First-principles data

## In2S3 (Cmc21), holes
r2SCAN with spin–orbit coupling results
S (600 K, doping 1e+18 cm⁻³): 767 μV/K
S (600 K, doping 1e+19 cm⁻³): 568 μV/K
S (600 K, doping 1e+20 cm⁻³): 370 μV/K
S (600 K, doping 1e+21 cm⁻³): 175 μV/K

## MgAsS3 (C2/m, #12), mobile holes (h⁺)
HSE06 with spin–orbit coupling results
S (600 K, doping 1e+18 cm⁻³): 787 μV/K
S (600 K, doping 1e+19 cm⁻³): 588 μV/K
S (600 K, doping 1e+20 cm⁻³): 390 μV/K
S (600 K, doping 1e+21 cm⁻³): 194 μV/K

## CrAg2O4 (Fd-3m, #227), electrons in the conduction band
r2SCAN with spin–orbit coupling results
remark: The undoped crystal's own electrons and holes change the coefficient by 10 μV/K or more up to 10¹⁸ per cm³ at 900 K, and the second set's often at heavier doping and lower temperature too. Those values hang on the gap, and on giving electrons and holes the same relaxation time. r2SCAN usually makes a gap too narrow. HSE06 gives these bands a gap of 2.42 eV
S (600 K, doping 1e+18 cm⁻³): -822 μV/K
S (600 K, doping 1e+19 cm⁻³): -624 μV/K
S (600 K, doping 1e+20 cm⁻³): -426 μV/K
S (600 K, doping 1e+21 cm⁻³): -230 μV/K

## Al2SeO6 (Pnnm, #58), mobile holes (h⁺)
HSE06 with spin–orbit coupling results
S (600 K, doping 1e+18 cm⁻³): 670 μV/K
S (600 K, doping 1e+19 cm⁻³): 472 μV/K
S (600 K, doping 1e+20 cm⁻³): 277 μV/K
S (600 K, doping 1e+21 cm⁻³): 107 μV/K

## InBi3Ag4S8 (R-3m, #166), electrons in the conduction band
HSE06 with spin–orbit coupling results
S (600 K, doping 1e+18 cm⁻³): 13 μV/K
S (600 K, doping 1e+19 cm⁻³): -60 μV/K
S (600 K, doping 1e+20 cm⁻³): -61 μV/K

## AuAsSe (Pca21, #29), mobile holes (h⁺)
HSE06 with spin–orbit coupling results
S (600 K, doping 1e+18 cm⁻³): 622 μV/K
S (600 K, doping 1e+19 cm⁻³): 436 μV/K
S (600 K, doping 1e+20 cm⁻³): 242 μV/K
S (600 K, doping 1e+21 cm⁻³): 71 μV/K

## NbAl3Sr3Si2O14 (P321, #150), electrons in the conduction band
HSE06 with spin–orbit coupling results
remark: The electrons are so heavy that they may hop rather than move in bands, which the calculation assumes
S (600 K, doping 1e+18 cm⁻³): -798 μV/K
S (600 K, doping 1e+19 cm⁻³): -600 μV/K
S (600 K, doping 1e+20 cm⁻³): -401 μV/K
S (600 K, doping 1e+21 cm⁻³): -196 μV/K

## YInO3 (P63cm), holes
HSE06 with spin–orbit coupling results
S (600 K, doping 1e+18 cm⁻³): 804 μV/K
S (600 K, doping 1e+19 cm⁻³): 606 μV/K
S (600 K, doping 1e+20 cm⁻³): 408 μV/K
S (600 K, doping 1e+21 cm⁻³): 212 μV/K

## Bi2SeS2 (Immm, #71), mobile holes (h⁺)
HSE06 with spin–orbit coupling results
S (600 K, doping 1e+18 cm⁻³): 324 μV/K
S (600 K, doping 1e+19 cm⁻³): 343 μV/K
S (600 K, doping 1e+20 cm⁻³): 187 μV/K
S (600 K, doping 1e+21 cm⁻³): 70 μV/K

## SrCaO2 (P4/mmm), holes
r2SCAN with spin–orbit coupling results
S (600 K, doping 1e+18 cm⁻³): 829 μV/K
S (600 K, doping 1e+19 cm⁻³): 631 μV/K
S (600 K, doping 1e+20 cm⁻³): 434 μV/K
S (600 K, doping 1e+21 cm⁻³): 249 μV/K

## Ga2Hf (I41/amd, #141), electrons in the conduction band
HSE06 with spin–orbit coupling results
S (600 K, doping 1e+18 cm⁻³): 7 μV/K
S (600 K, doping 1e+19 cm⁻³): 7 μV/K
S (600 K, doping 1e+21 cm⁻³): 9 μV/K

## LiSrAs (Pnma), holes
r2SCAN with spin–orbit coupling results
S (600 K, doping 1e+18 cm⁻³): 535 μV/K
S (600 K, doping 1e+19 cm⁻³): 341 μV/K
S (600 K, doping 1e+20 cm⁻³): 171 μV/K
S (600 K, doping 1e+21 cm⁻³): 71 μV/K

## NaDySe2 (R-3m), electrons
HSE06 hybrid DFT results
S (600 K, doping 1e+18 cm⁻³): -610 μV/K
S (600 K, doping 1e+19 cm⁻³): -413 μV/K
S (600 K, doping 1e+20 cm⁻³): -222 μV/K
S (600 K, doping 1e+21 cm⁻³): -76 μV/K

## CuIn4SbS8 (R3m), holes
r2SCAN with spin–orbit coupling results
remark: The undoped crystal's own electrons and holes change the coefficient by 10 μV/K or more up to 10²⁰ per cm³ at 300 K, up to 10²⁰ at 600 K and up to 10²¹ at 900 K, and the second set's often at heavier doping and lower temperature too. Those values, of which some even have their sign reversed, hang on the gap, and on giving electrons and holes the same relaxation time. r2SCAN usually makes a gap too narrow. HSE06 gives these bands a gap of 0.36 eV
S (600 K, doping 1e+18 cm⁻³): -38 μV/K
S (600 K, doping 1e+19 cm⁻³): -24 μV/K
S (600 K, doping 1e+20 cm⁻³): 113 μV/K
S (600 K, doping 1e+21 cm⁻³): 103 μV/K

## Zr3SiO8 (I-42m, #121), mobile holes (h⁺)
HSE06 with spin–orbit coupling results
S (600 K, doping 1e+18 cm⁻³): 817 μV/K
S (600 K, doping 1e+19 cm⁻³): 619 μV/K
S (600 K, doping 1e+20 cm⁻³): 421 μV/K
S (600 K, doping 1e+21 cm⁻³): 229 μV/K

## VSc3O7 (C2221, #20), mobile holes (h⁺)
r2SCAN with spin–orbit coupling results
S (600 K, doping 1e+18 cm⁻³): 702 μV/K
S (600 K, doping 1e+19 cm⁻³): 504 μV/K
S (600 K, doping 1e+20 cm⁻³): 312 μV/K
S (600 K, doping 1e+21 cm⁻³): 154 μV/K

## SbSiTe3 (R-3, #148), electrons in the conduction band
HSE06 with spin–orbit coupling results
S (600 K, doping 1e+18 cm⁻³): -396 μV/K
S (600 K, doping 1e+19 cm⁻³): -222 μV/K
S (600 K, doping 1e+20 cm⁻³): -139 μV/K
S (600 K, doping 1e+21 cm⁻³): -68 μV/K

## SnF4 (I4/mmm, #139), mobile holes (h⁺)
r2SCAN with spin–orbit coupling results
S (600 K, doping 1e+18 cm⁻³): 880 μV/K
S (600 K, doping 1e+19 cm⁻³): 682 μV/K
S (600 K, doping 1e+20 cm⁻³): 484 μV/K
S (600 K, doping 1e+21 cm⁻³): 290 μV/K

## Cd3Zn2TeSe4 (Imm2), electrons
r2SCAN with spin–orbit coupling results
S (600 K, doping 1e+18 cm⁻³): -299 μV/K
S (600 K, doping 1e+19 cm⁻³): -129 μV/K

## 3R-Lu2CCl2, electrons in the conduction band
r2SCAN with spin–orbit coupling results
remark: The undoped crystal's own electrons and holes change the coefficient by 10 μV/K or more up to 10¹⁸ per cm³ at 900 K, and the second set's often at heavier doping and lower temperature too. Those values hang on the gap, and on giving electrons and holes the same relaxation time. r2SCAN usually makes a gap too narrow. HSE06 gives these bands a gap of 1.68 eV
S (600 K, doping 1e+18 cm⁻³): -665 μV/K
S (600 K, doping 1e+19 cm⁻³): -467 μV/K
S (600 K, doping 1e+20 cm⁻³): -269 μV/K
S (600 K, doping 1e+21 cm⁻³): -82 μV/K

## La2LiHO3 (Immm, #71), mobile holes (h⁺)
r2SCAN with spin–orbit coupling results
S (600 K, doping 1e+18 cm⁻³): 639 μV/K
S (600 K, doping 1e+19 cm⁻³): 440 μV/K
S (600 K, doping 1e+20 cm⁻³): 242 μV/K
S (600 K, doping 1e+21 cm⁻³): 62 μV/K

## AlZn2AgSe4 (I-42m, #121), electrons in the conduction band
r2SCAN with spin–orbit coupling results
S (600 K, doping 1e+18 cm⁻³): -338 μV/K
S (600 K, doping 1e+19 cm⁻³): -158 μV/K
S (600 K, doping 1e+20 cm⁻³): -49 μV/K

## Ag2S (Cmcm), holes
r2SCAN with spin–orbit coupling results
S (600 K, doping 1e+18 cm⁻³): 719 μV/K
S (600 K, doping 1e+19 cm⁻³): 521 μV/K
S (600 K, doping 1e+20 cm⁻³): 325 μV/K
S (600 K, doping 1e+21 cm⁻³): 148 μV/K

## NbTaLi2O6 (P4mm, #99), electrons in the conduction band
r2SCAN with spin–orbit coupling results
S (600 K, doping 1e+18 cm⁻³): -618 μV/K
S (600 K, doping 1e+19 cm⁻³): -420 μV/K
S (600 K, doping 1e+20 cm⁻³): -224 μV/K
S (600 K, doping 1e+21 cm⁻³): -53 μV/K

## sodalite-type Sr4Al6O16S (I-43m, #217), electrons in the conduction band
HSE06 with spin–orbit coupling results
S (600 K, doping 1e+18 cm⁻³): -494 μV/K
S (600 K, doping 1e+19 cm⁻³): -299 μV/K
S (600 K, doping 1e+20 cm⁻³): -124 μV/K

## GaAg2BO4 (I-4, #82), mobile holes (h⁺)
HSE06 with spin–orbit coupling results
S (600 K, doping 1e+18 cm⁻³): 847 μV/K
S (600 K, doping 1e+19 cm⁻³): 648 μV/K
S (600 K, doping 1e+20 cm⁻³): 450 μV/K
S (600 K, doping 1e+21 cm⁻³): 252 μV/K

## Ta6Sr3Si4O26 (P-62m, #189), mobile holes (h⁺)
HSE06 with spin–orbit coupling results
remark: The holes are so heavy that they may hop rather than move in bands, which the calculation assumes
S (600 K, doping 1e+18 cm⁻³): 802 μV/K
S (600 K, doping 1e+19 cm⁻³): 604 μV/K
S (600 K, doping 1e+20 cm⁻³): 405 μV/K
S (600 K, doping 1e+21 cm⁻³): 200 μV/K

## Ga2TeSe2 (Cc, #9), electrons in the conduction band
r2SCAN with spin–orbit coupling results
S (600 K, doping 1e+18 cm⁻³): -539 μV/K
S (600 K, doping 1e+19 cm⁻³): -346 μV/K
S (600 K, doping 1e+20 cm⁻³): -190 μV/K
S (600 K, doping 1e+21 cm⁻³): -107 μV/K

## InNi3N (Pm-3m, #221), electrons in the conduction band
r2SCAN with spin–orbit coupling results
remark: The undoped crystal's own electrons and holes change the coefficient by 10 μV/K or more up to 10²¹ per cm³ at 300 K, up to 10²¹ at 600 K and up to 10²¹ at 900 K, and the second set's often at heavier doping and lower temperature too. Those values, of which some even have their sign reversed, hang on the overlap, and on giving electrons and holes the same relaxation time. r2SCAN can close a real gap. HSE06 gives these bands no gap
S (600 K, doping 1e+18 cm⁻³): 13 μV/K
S (600 K, doping 1e+19 cm⁻³): 13 μV/K
S (600 K, doping 1e+20 cm⁻³): 13 μV/K
S (600 K, doping 1e+21 cm⁻³): 10 μV/K

## MgCa2Sb2 (Cmc21, #36), electrons in the conduction band
HSE06 with spin–orbit coupling results
S (600 K, doping 1e+18 cm⁻³): -472 μV/K
S (600 K, doping 1e+19 cm⁻³): -277 μV/K
S (600 K, doping 1e+20 cm⁻³): -108 μV/K

## half-Heusler TiRhSb (F-43m), holes
r2SCAN with spin–orbit coupling results
remark: The undoped crystal's own electrons and holes change the coefficient by 10 μV/K or more up to 10¹⁹ per cm³ at 900 K, and the second set's often at heavier doping and lower temperature too. Those values hang on the gap, and on giving electrons and holes the same relaxation time
S (600 K, doping 1e+18 cm⁻³): 700 μV/K
S (600 K, doping 1e+19 cm⁻³): 505 μV/K
S (600 K, doping 1e+20 cm⁻³): 311 μV/K
S (600 K, doping 1e+21 cm⁻³): 145 μV/K

## AgAsTeO6 (P-31c, #163), mobile holes (h⁺)
HSE06 with spin–orbit coupling results
S (600 K, doping 1e+18 cm⁻³): 809 μV/K
S (600 K, doping 1e+19 cm⁻³): 611 μV/K
S (600 K, doping 1e+20 cm⁻³): 412 μV/K
S (600 K, doping 1e+21 cm⁻³): 212 μV/K